Calculated properties

At the r2SCAN+rVV10 level, monoclinic Sr11Cd6Sb12 in C2/m shows an electron density-of-states effective mass of 1.0 m_0, a 300 K effective density of conduction-band states NC of 2.6e+19 cm^-3, an energy separation to the next conduction band of 0.01 eV, a hole effective mass mp* of 0.30 m_0, a density of states effective mass of holes of 0.47 m_0 and an effective DOS Nv (T = 300 K) of 8.1e+18 cm^-3.

At the r2SCAN+rVV10 level, monoclinic K3PaGe2Se6 in C2/m shows an electron density-of-states effective mass of 21 m_0, a 300 K effective density of conduction-band states NC of 2.3e+21 cm^-3, an energy separation to the next conduction band of 0.07 eV, a hole effective mass mp* of 1.1 m_0, a density of states effective mass of holes of 2.7 m_0 and an effective DOS Nv (T = 300 K) of 1.1e+20 cm^-3.

At the r2SCAN+rVV10 level, GaGeI3 in Cmcm shows an electron density-of-states effective mass of 0.58 m_0, a 300 K effective density of conduction-band states NC of 1.1e+19 cm^-3, an energy separation to the next conduction band of 0.12 eV, a hole effective mass mp* of 0.46 m_0, a density of states effective mass of holes of 0.70 m_0 and an effective DOS Nv (T = 300 K) of 1.5e+19 cm^-3.

At the r2SCAN+rVV10 level, monoclinic Rb3Nd2DySe6 in C2/m shows an electron density-of-states effective mass of 1.3 m_0, a 300 K effective density of conduction-band states NC of 3.8e+19 cm^-3, an energy separation to the next conduction band of 0.30 eV, a hole effective mass mp* of 0.76 m_0, a density of states effective mass of holes of 1.4 m_0 and an effective DOS Nv (T = 300 K) of 4.3e+19 cm^-3.

According to r2SCAN+rVV10, monoclinic K2MnCr2Se6 in C2/m has an electron density-of-states effective mass of 1.5 m_0, a 300 K effective density of conduction-band states NC of 4.7e+19 cm^-3, an E(next same-spin CB) − E(lowest CB) of 0.14 eV, a separation between Ec↑ and Ec↓ of 0.73 eV, a hole effective mass mp* of 1.6 m_0 and a density of states effective mass of holes of 2.2 m_0.

According to DFT-r2SCAN, triclinic Ca2Zn7F18 in P-1 has an electron density-of-states effective mass of 0.51 m_0, a 300 K effective density of conduction-band states NC of 9e+18 cm^-3, an energy separation to the next conduction band of 2.65 eV, a hole effective mass mp* of 11 m_0, a density of states effective mass of holes of 11 m_0 and an effective DOS Nv (T = 300 K) of 8.8e+20 cm^-3.

At the r2SCAN+rVV10 level, trigonal MgCdTe2 in P3m1 shows an electron density-of-states effective mass of 1.1 m_0, a 300 K effective density of conduction-band states NC of 3.1e+19 cm^-3, an energy separation to the next conduction band of 1.60 eV, a hole effective mass mp* of 1.3 m_0, a density of states effective mass of holes of 3.6 m_0 and an effective DOS Nv (T = 300 K) of 1.7e+20 cm^-3.

According to DFT-r2SCAN, rhombohedral MnCr2HfS6 in R3 has an electron density-of-states effective mass of 2.5 m_0, a 300 K effective density of conduction-band states NC of 9.8e+19 cm^-3, an E(next same-spin CB) − E(lowest CB) of 0.33 eV, a separation between Ec↑ and Ec↓ of 0.57 eV, a hole effective mass mp* of 1.6 m_0 and a density of states effective mass of holes of 4.1 m_0.

According to r2SCAN+U, trigonal Sr2LaFe3O9 in P-3m1 has an electron density-of-states effective mass of 0.97 m_0, a 300 K effective density of conduction-band states NC of 2.4e+19 cm^-3, an E(next same-spin CB) − E(lowest CB) of 1.18 eV, a hole effective mass mp* of 2.7 m_0, a density of states effective mass of holes of 8.3 m_0 and an effective DOS Nv (T = 300 K) of 6e+20 cm^-3.

According to r2SCAN+U+rVV10, MnSn3Br8 in R-3m has an electron density-of-states effective mass of 1.2 m_0, a 300 K effective density of conduction-band states NC of 3.3e+19 cm^-3, an E(next same-spin CB) − E(lowest CB) of 0.28 eV, a hole effective mass mp* of 2.4 m_0, a density of states effective mass of holes of 5.3 m_0 and an effective DOS Nv (T = 300 K) of 3.1e+20 cm^-3.

According to r2SCAN+rVV10, Hg3GeSe2F6 in P-3m1 has an electron density-of-states effective mass of 0.74 m_0, a 300 K effective density of conduction-band states NC of 1.6e+19 cm^-3, an energy separation to the next conduction band of 1.55 eV, a hole effective mass mp* of 2.6 m_0, a density of states effective mass of holes of 9.7 m_0 and an effective DOS Nv (T = 300 K) of 7.5e+20 cm^-3.

At the DFT-r2SCAN level, ZnBeO2 in I-42d shows an electron density-of-states effective mass of 0.39 m_0, a 300 K effective density of conduction-band states NC of 6e+18 cm^-3, an energy separation to the next conduction band of 2.89 eV, a hole effective mass mp* of 2.0 m_0, a density of states effective mass of holes of 2.2 m_0 and an effective DOS Nv (T = 300 K) of 8e+19 cm^-3.

At the DFT-r2SCAN level, LuP3O9 in Cc shows an electron density-of-states effective mass of 0.54 m_0, a 300 K effective density of conduction-band states NC of 9.9e+18 cm^-3, an energy separation to the next conduction band of 1.20 eV, a hole effective mass mp* of 6.4 m_0, a density of states effective mass of holes of 11 m_0 and an effective DOS Nv (T = 300 K) of 8.9e+20 cm^-3.

At the DFT-r2SCAN level, Al(IO3)3 in P63 shows an electron density-of-states effective mass of 0.89 m_0, a 300 K effective density of conduction-band states NC of 2.1e+19 cm^-3, an energy separation to the next conduction band of 0.11 eV, a hole effective mass mp* of 10 m_0, a density of states effective mass of holes of 19 m_0 and an effective DOS Nv (T = 300 K) of 2e+21 cm^-3.

According to DFT-r2SCAN, tetragonal Li2HfZrO2N2 in P4/mmm has an electron density-of-states effective mass of 0.27 m_0, a 300 K effective density of conduction-band states NC of 3.6e+18 cm^-3, an energy separation to the next conduction band of 1.88 eV, a hole effective mass mp* of 0.33 m_0, a density of states effective mass of holes of 0.93 m_0 and an effective DOS Nv (T = 300 K) of 2.2e+19 cm^-3.

At the DFT-r2SCAN level, trigonal K3Y(AsO4)2 in P-3m1 shows an electron density-of-states effective mass of 0.48 m_0, a 300 K effective density of conduction-band states NC of 8.4e+18 cm^-3, an energy separation to the next conduction band of 1.24 eV, a hole effective mass mp* of 11 m_0, a density of states effective mass of holes of 9.1 m_0 and an effective DOS Nv (T = 300 K) of 6.9e+20 cm^-3.

At the DFT-r2SCAN level, monoclinic SrCuInS3 in P21/m shows an electron density-of-states effective mass of 0.30 m_0, a 300 K effective density of conduction-band states NC of 4e+18 cm^-3, an energy separation to the next conduction band of 0.33 eV, a hole effective mass mp* of 1.4 m_0, a density of states effective mass of holes of 4.8 m_0 and an effective DOS Nv (T = 300 K) of 2.6e+20 cm^-3.

At the r2SCAN+rVV10 level, tetragonal Cs2(N3)Cl in P4/mbm shows an electron density-of-states effective mass of 0.75 m_0, a 300 K effective density of conduction-band states NC of 1.6e+19 cm^-3, an energy separation to the next conduction band of 0.23 eV, a hole effective mass mp* of 3.0 m_0, a density of states effective mass of holes of 4.7 m_0 and an effective DOS Nv (T = 300 K) of 2.5e+20 cm^-3.

At the r2SCAN+rVV10 level, orthorhombic CsAuSe in Cmcm shows an electron density-of-states effective mass of 0.70 m_0, a 300 K effective density of conduction-band states NC of 1.5e+19 cm^-3, an energy separation to the next conduction band of 0.13 eV, a hole effective mass mp* of 0.94 m_0, a density of states effective mass of holes of 1.1 m_0 and an effective DOS Nv (T = 300 K) of 2.9e+19 cm^-3.

At the r2SCAN+rVV10 level, Cs5P2I in I4/mcm shows an electron density-of-states effective mass of 1.3 m_0, a 300 K effective density of conduction-band states NC of 3.6e+19 cm^-3, an energy separation to the next conduction band of 0.25 eV, a hole effective mass mp* of 0.81 m_0, a density of states effective mass of holes of 2.6 m_0 and an effective DOS Nv (T = 300 K) of 1.1e+20 cm^-3.

At the r2SCAN+U level, monoclinic Ba2CuMgMo2F14 in C2/c shows an electron density-of-states effective mass of 19 m_0, a 300 K effective density of conduction-band states NC of 2.1e+21 cm^-3, an E(next same-spin CB) − E(lowest CB) of 0.00 eV, a separation between Ec↑ and Ec↓ of 3.56 eV, a density of states effective mass of holes of 14 m_0 and an effective DOS Nv (T = 300 K) of 1.3e+21 cm^-3.

At the r2SCAN+rVV10 level, monoclinic Be2BrCl3 in Cm shows an electron density-of-states effective mass of 0.61 m_0, a 300 K effective density of conduction-band states NC of 1.2e+19 cm^-3, an energy separation to the next conduction band of 0.17 eV, a hole effective mass mp* of 5.4 m_0, a density of states effective mass of holes of 6.9 m_0 and an effective DOS Nv (T = 300 K) of 4.6e+20 cm^-3.

At the DFT-r2SCAN level, orthorhombic Ba2PoF8 in Imm2 shows an electron density-of-states effective mass of 5.6 m_0, a 300 K effective density of conduction-band states NC of 3.3e+20 cm^-3, an energy separation to the next conduction band of 1.13 eV, a hole effective mass mp* of 3.8 m_0, a density of states effective mass of holes of 6.0 m_0 and an effective DOS Nv (T = 300 K) of 3.6e+20 cm^-3.

According to r2SCAN+rVV10, rhombohedral ZrHTeCl in R3m has an electron density-of-states effective mass of 3.4 m_0, a 300 K effective density of conduction-band states NC of 1.6e+20 cm^-3, an energy separation to the next conduction band of 0.37 eV, a hole effective mass mp* of 0.89 m_0, a density of states effective mass of holes of 3.2 m_0 and an effective DOS Nv (T = 300 K) of 1.4e+20 cm^-3.